{"compound": "monoclinic ordered NiGe₀.₂₅Si₀.₇₅", "space_group": "P2₁/m", "system": "dilute Se impurity", "method": "r²SCAN", "remark": "it replaces Ge", "solution energy at the solubility limit [eV]": 1.51, "volume change ΔV [Å³ per solute atom]": 3.1}
{"compound": "hexagonal Mo₁₅S₁₉", "space_group": "P6₃/m", "system": "dilute Al impurity", "method": "r²SCAN", "remark": "it replaces S", "solution energy at the solubility limit [eV]": 1.25, "volume change ΔV [Å³ per solute atom]": -7.2}
{"compound": "Sr2RhO4", "space_group": "I4/mmm", "system": "dilute Co solute", "method": "r²SCAN", "remark": "it replaces Rh", "solution energy at the solubility limit [eV]": 0.10, "volume change ΔV [Å³ per solute atom]": -2.4, "μ_solute [μ_B]": 2.9}
{"compound": "monoclinic MoN₆Ti₅", "space_group": "C2/m", "system": "dilute Sc impurity", "method": "r²SCAN", "remark": "it replaces Mo", "solution energy at the solubility limit [eV]": -0.26, "volume change ΔV [Å³ per solute atom]": 2.4}